r2SCAN gives the neutral W vacancy in D03 Ta$_3$W (W-rich regime) a formation energy before relaxation of 4.13 eV and a change in total magnetization of 0.0 μ_B.